## Ag2CoY8 in C2/m
r²SCAN results
volume of the unit cell: 590.4 Å³
number of formula units Z: 2
volume per atom: 26.84 Å³

## SeZn
Stillinger-Weber (force field) results
volume of the unit cell: 182.2 Å³
number of atoms in the cell: 8

## NiO4S in Cmcm
r²SCAN results
volume of the unit cell (Z = 4): 255.1 Å³

## CaGe2Ni in Cmcm
SOGGA results
volume of the unit cell: 283.8 Å³
number of formula units Z: 4

## delafossite CuInO2
BLYP results
volume of the unit cell (hexagonal axes, 12 atoms): 180.7 Å³
volume per atom: 15.06 Å³

## AlInMgS4 in I-4
PBE results
volume of the unit cell: 338.8 Å³
number of formula units Z: 2

## Ca3PbS6Sn2 in C2/m
HSE06 results
volume of the unit cell (24 atoms): 582.6 Å³

## CrVO4 in Pmn21
PET-OMat-S (machine-learned potential) results
volume of the unit cell: 133.2 Å³
number of formula units Z: 2